Computed values

double perovskite barium indium tantalate, Lu substitutional on Ba (LuBa), 1 in 8; GGA-PBEsol (remark: doubtful: the result may have an error that comes from the set-up or the analysis); mean dopant–neighbour distance over the 12 closest atoms 2.806 angstrom